DFT results

CuAgYBaO5 (P4mm); PBE; volume of the unit cell (Z = 1) 125.8 Å³
Sn2GaAlBa2H2 (P3m1); PBEsol; unit cell volume 373.8 Å³; number of formula units Z 2; volume per atom 23.36 Å³
wurtzite CdS; Stillinger-Weber (force field); unit cell volume 99.33 Å³; number of formula units Z 2
AlGa (Cmcm); r²SCAN; volume of the conventional unit cell 133.9 Å³; number of atoms in the cell 8
InCdPt (I4/mmm); PBE; conventional cell volume 269.0 Å³; number of atoms in the cell 12
Al2Cu2SiGeSe8 (C2); r²SCAN; volume of the unit cell (28 atoms) 658.3 Å³; volume per atom 23.51 Å³
PbLi2K2O4 (C2/m); PBEsol; volume of the unit cell (Z = 2) 241.4 Å³
GaNb3 (Cmcm); PBEsol; conventional cell volume 268.2 Å³; number of atoms in the cell 16